Compound	Space group	Functional	Result
CrB4	Immm	MACE-MPA-0 (machine-learned potential)	unit-cell volume 75.25 Å³; number of atoms in the cell 10
Pb2CGe	R3m	PET-OMAD-S (machine-learned potential)	unit-cell volume (hexagonal axes, 24 atoms) 586.8 Å³
Rb4Cd4O2Se3S	P1	DFT-PBEsol	unit-cell volume (Z = 1) 366.4 Å³; volume per atom 26.17 Å³
V3Al	Pm-3n	DFT-PBE	unit-cell volume (Z = 2) 111.2 Å³